{"formula": "La3Ru2Ga3 intermetallic", "sg": "No. 12", "xc": "r2SCAN", "ρλ figure of merit along the worst transport axis [×10⁻¹⁶ Ω m²]": 38.0}
{"formula": "Pd6InGa intermetallic", "sg": "No. 123", "xc": "r2SCAN", "ρλ figure of merit along the worst transport axis [×10⁻¹⁶ Ω m²]": 10.4}
{"formula": "TiTaNb2Mo intermetallic", "sg": "No. 11", "xc": "r2SCAN", "ρλ figure of merit along the worst transport axis [×10⁻¹⁶ Ω m²]": 11.1}
{"formula": "Sr2Pt5Ga4 intermetallic", "sg": "No. 69", "xc": "r2SCAN", "ρλ figure of merit along the worst transport axis [×10⁻¹⁶ Ω m²]": 51.6}